First-principles data

Formula & Space group & Case & Theory & Remark & Result \\
\hline
monoclinic Ba2Bi2O5 & P21/c, monoclinic & - & LAK & doubtful: it includes the strain energy of another functional's geometry & formation enthalpy -2.14 eV atom⁻¹ \\
monoclinic Ca3Mg2Au4 & C2/m, monoclinic & - & r²SCAN & - & N(E_F) 0.50 per eV per atom \\
3R β-cuprous thiocyanate & - & valence-band holes & HSE06 with spin–orbit coupling & - & (S²σ/τ)_max at room temperature 9.1 ×10¹⁰ W/(m K² s); (S²σ/τ)_max at T = 600 K 25 ×10¹⁰ W/(m K² s); (S²σ/τ)_max at T = 900 K 44 ×10¹⁰ W/(m K² s) \\
tetragonal TaTiCo6 & I4mm, tetragonal & - & PBEsol & - & near-Fermi-level density of states (DOS, window half-width ≈ 0.2 eV) 1.306 states/eV per atom; electron spin polarization in an energy window around E_F -19.36 %; maximum site-projected spin moment 0.914 Bohr magnetons \\